Calculations on CaDyOs2Si2 (space group P4/nmm) with r2SCAN (remark: 4f moments left out) yield a net moment of 0.00 μB/formula unit.